At the r²SCAN level, Co4O8Rb [P-1, triclinic] shows a unit-cell volume of 437.2 Å³ and a number of formula units Z of 3.

At the SevenNet-l3i5 (machine-learned potential) level, CaNPt [P42/mmc, tetragonal] shows a unit-cell volume (6 atoms) of 101.6 Å³.

At the r²SCAN level, anti-Ruddlesden–Popper As2Ca4O shows a unit-cell volume of 316.4 Å³ and a number of formula units Z of 2.

According to r²SCAN, AuLa15O24 [P-1, triclinic] has a unit-cell volume (Z = 1) of 726.0 Å³ and a volume per atom of 18.15 Å³.

According to BEEF-vdW, FNa2O2Sc [P-3m1, trigonal] has a unit-cell volume (12 atoms) of 147.6 Å³.

According to PET-OMat-S+D3(BJ) (machine-learned potential), KS2Y [R-3m, rhombohedral] has a unit-cell volume (hexagonal axes) of 301.6 Å³ and a number of formula units Z of 3.

At the r2SCAN+D3(BJ)-ATM level, H2I2K4SSe [Pm, monoclinic] shows a unit-cell volume (Z = 1) of 315.8 Å³ and a volume per atom of 31.58 Å³.

At the HSE level, GeTe4Zr [Cmc21, orthorhombic] shows a unit-cell volume of 741.8 Å³, a number of atoms in the cell of 24 and a volume per atom of 30.91 Å³.